Simulation summary

Ba₄AgGa (P4/mmm, #123) | r²SCAN+rVV10 | energy above hull: 14 meV/atom | cohesive energy: 2.76 eV/atom | states at Fermi level: 0.73 per eV per atom | unenhanced Sommerfeld coefficient: 10.26 mJ/(mol K²) | density: 4.69 g/cm³
Nb₅Au₂ (I4/mmm, #139) | r2SCAN | energy above hull: 32 meV/atom | cohesive energy: 5.69 eV/atom | states at Fermi level: 0.92 per eV per atom | unenhanced Sommerfeld coefficient: 15.12 mJ/(mol K²) | density: 11.4 g/cm³ | formation energy with spin-orbit coupling: -0.131 eV/atom